Calculated properties

With r2SCAN+U+rVV10 shifted to the HSE06 gap, we obtain for the cesium thallium chromium bromide Cs$_{2}$TlCrBr$_{6}$ in Fm$\bar{3}$m a direct optical absorption coefficient α at λ = 589 nm of 0.00 per μm and a photovoltaic efficiency limit of a 0.5 μm film from direct optical transitions of 11.5 %.
Calculations on Cs2KScAt6 in Fm-3m with r2SCAN shifted to the HSE06 gap + spin-orbit coupling yield a direct optical absorption coefficient α at λ = 589 nm of 0.00 per μm and a photovoltaic efficiency limit of a 0.5 μm film from direct optical transitions of 9.4 %.